DFT results

the Boltzmann equation for a metal (on r2SCAN's electron-phonon coupling, with PBEsol's spin-orbit correction) predicts that ordered Hf0.5Zr0.5W2 [#216] has a mean free path of electrons at 300 K in r2SCAN, with any correction for spin-orbit coupling of 16.4 nm, a phonon-limited resistivity at 300 K of 11.24 μΩ cm, a resistivity at 300 K of a square wire 8 nm wide in r2SCAN, with any correction for spin-orbit coupling of 30.7 μΩ cm, a Drude lifetime of the electrons at 300 K in r2SCAN, with any correction for spin-orbit coupling of 21.3 fs, a ratio of the highest to the lowest resistivity by direction in r2SCAN, with any correction for spin-orbit coupling of 1.00 and a phonon-limited resistivity at 300 K along the best direction in r2SCAN, with any correction for spin-orbit coupling of 11.24 μΩ cm.